Simulation summary

ordered Sr3Sb1.5As0.5 in P2_1/c was studied in r2SCAN+rVV10, where its zz component of the As electric-field-gradient tensor in its principal axis system equals 4.90 ×10²¹ V/m², its asymmetry parameter η of the As EFG tensor equals 0.80, its magnitude of C_Q(As) equals 36.9 MHz and its frequency of the uppermost As NQR line equals 20.3 MHz. Within r2SCAN+rVV10, Cl5CsIn4 in C2/m is found to have an electron effective mass along the b axis of 0.49 m_e, an effective electron mass at 2° to the a direction of 0.81 m_e and an electron effective mass at 2° from the normal to the ab plane of 1.6 m_e. CuGa4La5 in P4/mmm was studied in r²SCAN, where its perceptual lightness L* equals 83, its a* equals -3, its color parameter b* equals 2 and its C* equals 4. C13H17ClN4O in P-1 was studied in r2SCAN + spin-orbit coupling, where its hole-band spin splitting equals 0.00 meV, its VB spin-splitting coefficient α equals 0.00 eV Å, its spin-orbit-induced spin splitting in the conduction band equals 0.00 meV and its conduction-band spin-splitting constant α equals 0.00 eV Å. Within HSE, ordered GaP0.5Sb0.5 in I-42d is found to have a theoretical widest DOS gap near the Fermi level E_F of 1.603 eV and a theoretical energy separation between the highest filled and lowest empty states of 1.603 eV. Na2BeB2O5 in C2/c was studied in HSE, where its theoretical band gap E_g equals 6.76 eV. Holes in ZnAlON in Pmc21 was studied in HSE06 + spin-orbit coupling, where its Seebeck coefficient α for a doping density of 1e+18/cm³ at 900 K equals 739 μV/K, its Seebeck coefficient α for a doping density of 1e+19/cm³ at 900 K equals 541 μV/K, its Seebeck coefficient α for a doping density of 1e+20/cm³ at 900 K equals 344 μV/K and its Seebeck coefficient α for a doping density of 1e+21/cm³ at 900 K equals 157 μV/K. SbSe3Si in R-3 was studied in r2SCAN + spin-orbit coupling (remark: The undoped crystal's own electrons and holes change the coefficient by 10 μV/K or more up to 10¹⁹ per cm³ at 900 K, and the second set's often at heavier doping and lower temperature too. Those values hang on the gap, and on giving electrons and holes the same relaxation time. r2SCAN usually makes a gap too narrow. HSE06 gives these bands a gap of 0.89 eV), where its 600 K conductivity-to-relaxation-time ratio (undoped) equals 0.0052 ×10¹⁸ per Ω m s and its 900 K conductivity-to-relaxation-time ratio (undoped) equals 0.085 ×10¹⁸ per Ω m s. Within r2SCAN+D3(BJ)-ATM, Cl substituting for O in Ba2IrZnO6 in Fm-3m (1 in 18) (remark: not the ground state; doubtful: it includes the strain energy of another functional's geometry) is found to have a substitution energy of 1.80 eV. C46H26Br6N8O12 in P-1 (at a pressure of 2 GPa) was studied in vdW-DF2, where its theoretical E_g^dir equals 1.234 eV. Within r²SCAN, Y2ScN3 in C2/m is found to have a theoretical density of 5.30 g/cm³ and a cohesive energy E_c of 6.33 eV atom⁻¹. PuAm2O6 in P-3m1 was studied in r2SCAN+U, where its unscreened plasma frequency equals 2.06 eV, its root-mean-square Fermi velocity equals 1.92 ×10⁵ m/s, its ρ_0 × λ equals 22.7 ×10⁻¹⁶ Ω m², its minimum plasma frequency equals 1.25 eV, its maximum plasma frequency equals 2.37 eV and its best-axis ρλ equals 17.4 ×10⁻¹⁶ Ω m². Within r2SCAN+rVV10, Fr2MnS4V in C2/c is found to have an electron effective mass along the b axis of 0.96 m_e and a conduction-band effective mass along a of 35 m_e. Within vdW-DF2, HgSeTe3Zn3 in R3m (at a pressure of 3 GPa) is found to have a softest optical mode frequency at q = 0 (negative if unstable) of 12.60 cm^-1. CaNi4Si2Sr in P-6m2 was studied in r²SCAN, where its bulk modulus equals 88 GPa. Within r2SCAN+rVV10 with HSE06 band edges, a phosphorus vacancy defect (VP) in chalcopyrite CdP2Sn (at the allowed chemical potentials that minimize its formation energy) is found to have a formation energy (E_F = E_g/2) of 1.42 eV.